YVO$_4$ (P4/nbm) by DFT (r2SCAN) -> 11 component of the elastic stiffness tensor in Voigt notation 218 GPa, 12 component of the elastic stiffness tensor in Voigt notation 99.2 GPa, 13 component of the elastic stiffness tensor in Voigt notation 117 GPa, 33 component of the elastic stiffness tensor in Voigt notation 290 GPa, 44 component of the elastic stiffness tensor in Voigt notation 66.1 GPa, 66 component of the elastic stiffness tensor in Voigt notation 57.4 GPa
Ba$_5$Ga$_6$H$_2$ (P-3c1) by DFT (r2SCAN) -> electric field gradient V$_{zz}$ at Ga -4.51 ×10²¹ V/m², gallium electric field gradient (EFG) asymmetry parameter 0.21, magnitude of the Ga quadrupole coupling constant 18.6 MHz, max. NQR freq. (Ga) 9.38 MHz, electric field gradient V$_{zz}$ at H -0.053 ×10²¹ V/m², hydrogen electric field gradient (EFG) asymmetry parameter 0.00
AlTe (Fm-3m), -1.5% uniaxial strain along [001] by hybrid DFT (HSE06) (remark: without LO-TO splitting) -> highest phonon wavenumber at q = 0 (without LO–TO splitting) 172 cm-1
HgZn3Se2Te2 (Cm) by Stillinger-Weber (force field) -> lowest q = 0 optical phonon frequency ν$_{opt}$ (minus sign if imaginary) 58.10 cm-1
HoAgS$_2$ (P4$_3$2$_1$2) by r2SCAN shifted to the HSE06 gap -> long-wavelength index of refraction 2.52, high-frequency dielectric constant ε$_∞$ 6.33, real part of the complex refractive index at 589 nm 2.68, long-wavelength birefringence 0.053, birefringence at 589 nm 0.067, direct absorption onset at α = 1 μm⁻¹ 2.93 eV
SrTeO$_3$ (R-3) by r2SCAN + SOC -> VB spin splitting 0.00 meV, valence-band spin-splitting coefficient α 0.00 eV Å, spin splitting of the conduction band 0.00 meV, coefficient α of the linear-in-k spin splitting in the conduction band 0.00 eV Å
CuInHfSe$_4$ (Imma) by r2SCAN shifted to the HSE06 gap -> long-wavelength index of refraction 3.21, high-frequency dielectric constant ε$_∞$ 10.3, real part of the complex refractive index at 589 nm 3.71, long-wavelength birefringence 0.291, birefringence at 589 nm 0.485, direct absorption onset at α = 1 μm⁻¹ 0.92 eV
VSbF$_5$ (C2/c) by r2SCAN+U -> 46 component of the elastic stiffness tensor in Voigt notation -3.7 GPa
Sc$_2$S(110) surface (P4/nmm) by DFT (r2SCAN) -> surface formation energy 0.90 J m⁻²
ScMn$_2$Si$_2$ (I4/mmm) by DFT (r2SCAN) -> formation energy per atom -0.58 eV per atom
Sr6Bi3P (P21/c) by r2SCAN+rVV10 -> incompressibility 30 GPa
wurtzite GaN (P6$_3$mc), Ga vacancy neighboring a N vacancy by hybrid DFT (HSE06) (remark: a lower state of v_Ga–v_N(+2) may be missing) -> total spin moment for q = +2 2 Bohr magnetons
Ba$_2$GeTe$_2$Se$_2$ (P2$_1$/m), Se vacancy, in the growth that favours it most by r2SCAN+rVV10 with HSE06 band edges (remark: further charges may be stable) -> defect formation energy of the +2 charge state for E$_F$ at the valence band edge 0.34 eV, defect formation energy of the +1 charge state for E$_F$ at the valence band edge 0.82 eV, defect formation energy of the 0 charge state for E$_F$ at the valence band edge 0.93 eV
UCoGa$_5$ (P4/mmm), +1% biaxial strain in the (001) plane by TM -> DOS within ~0.2 eV of E$_F$ 0.516 states/eV per atom
Cu2Ge (P-62m) by DFT (r2SCAN) -> intraband plasma frequency 5.90 eV, rms band velocity at the Fermi level 8.03 ×10⁵ m/s, interconnect figure of merit ρλ 12.1 ×10⁻¹⁶ Ω m², smallest principal plasma frequency 5.62 eV, largest principal plasma frequency 6.44 eV, best-axis ρλ 10.3 ×10⁻¹⁶ Ω m²
K$_2$Fe$_2$O(AsO$_4$)$_2$ (Pnma) by hybrid DFT (HSE06) -> high-frequency dielectric constant ε$_∞$ 3.13, RI 1.77, double refraction 0.150, normal-incidence reflectivity from ε$_∞$ 0.077, high-frequency polarizability α$_∞$ 21.9 Å³ per formula unit
Tl$_2$Ni(SeO$_3$)$_2$ (C2/m) by r2SCAN+U+rVV10 -> E(VB) − E(VB−1) in the spin channel of the valence-band maximum 0.11 eV
Sr3As4 (Fdd2) by DD-r2SCANH with spin-orbit coupling -> excess of the smallest direct bandgap over the fundamental bandgap at the DD-r2SCANH level 0.26 eV
Ca$_2$AlSi$_2$ (P4/mbm) by DFT (r2SCAN) -> incompressibility 63 GPa
NaPb$_2$PuO$_6$ (R3) by r2SCAN+U -> net magnetization 0.10 Bohr magnetons per atom
Sc$_{11}$Nb$_3$O$_{24}$ (P1), Sc self-interstitial by r2SCAN with HSE06 band edges (remark: further charges may be stable) -> triple donor level (2+/3+) above E$_v$ 3.68 eV, double donor level (+/2+) above E$_v$ 4.26 eV
Ca$_4$ScAg$_5$ (P4/mmm) by DFT (r2SCAN) (remark: metallic, and in good metals electrons carry most of the heat) -> B/G 2.47, P-wave velocity V$_P$ 3.72 km/s, shear wave velocity 1.91 km/s, average sound speed v$_{avg}$ 2.14 km/s, Debye temperature 221 K, κ$_L$,min 0.51 W m-1 K-1
diamond cubic Si (Fd-3m), S on Si's site next to interstitial Cl by DFT (r2SCAN) (remark: the host may rearrange around S_Si–Cl_i(-1); at or just beyond a band edge in HSE06) -> acceptor level (-/0) above E$_v$ 0.89 eV
Y$_4$GeAs$_3$ (Pm-3m) by DFT (r2SCAN) -> minimum Y–As interatomic distance 2.92 Å, minimum Y–Ge interatomic distance 2.92 Å